{"compound": "Co2Fe3Y", "space_group": "Imm2, No. 44", "method": "r²SCAN", "V/N [Å³/atom]": 14.1}
{"compound": "AlV4", "space_group": "Immm, No. 71", "method": "r²SCAN", "maximum atomic magnetic moment μ_max [Bohr magnetons]": 1.78, "magnetisation μ0M [T]": 0.00, "magnitude of the spin polarization at the Fermi level [%]": 0.0, "energy advantage of parallel spin alignment over the best alternative arrangement [meV per magnetic atom]": -155}
{"compound": "AlSiCN", "space_group": "R3m, No. 160", "method": "r²SCAN", "V/N [Å³/atom]": 10.4}
{"compound": "Cd2TeSe", "space_group": "P-4m2, No. 115", "method": "bond-order (force field)", "CdTe–CdSe mixing energy (F-43m endmembers as reference) [meV/atom]": 8.488}
{"compound": "Ta3KS6", "space_group": "P-62m, No. 189", "method": "r²SCAN", "lowest of the three principal plasma energies [eV]": 0.21, "solar absorption efficiency of a flat surface [%]": 73, "plasmonic quality factor −ε1/ε2 at 633 nm": 0.00, "power reflection coefficient at 633 nm [%]": 21, "light transmittance τv of a layer of thickness 10 nm under daylight illumination [%]": 79}
{"compound": "Ni3Fe3Se5S3", "space_group": "Cm", "method": "r²SCAN", "V/N [Å³/atom]": 18.1}
{"compound": "MoSrBa2O6", "space_group": "Fm-3m, No. 225", "method": "HSE", "ΔHf [eV/atom]": -2.62}
{"compound": "HgF2", "space_group": "P63mc, No. 186", "method": "r2SCAN+D4", "magnetic moment [μB per atom]": 0.00}